Computed values

At the r2SCAN meta-GGA level, AlB2 (space group P6/mmm) shows a one-dimensional r.m.s. amplitude of vibration of aluminum atoms at 0 K of 0.051 angstrom and a one-dimensional r.m.s. amplitude of vibration of boron atoms at 0 K of 0.054 angstrom. According to r2SCAN+rVV10, Rb3Ti3P7S25 (space group P6_3) has an effective mass of holes in the a–b plane of 42 m_e and a m_h* along c of 1.4 m_e. According to r2SCAN+U, BaCoO2 (space group P3_121) has a one-dimensional r.m.s. amplitude of vibration of barium atoms at 0 K of 0.039 angstrom, a one-dimensional r.m.s. amplitude of vibration of cobalt atoms at 0 K of 0.043 angstrom and a one-dimensional r.m.s. amplitude of vibration of oxygen atoms at 0 K of 0.065 angstrom. At the r2SCAN shifted to the HSE06 gap level, Ba2Mg12Sn7 (space group P-3) shows a n_⊥c (λ = 589 nm) of 5.06 and a refractive index at 589 nm for light polarized along c of 5.49.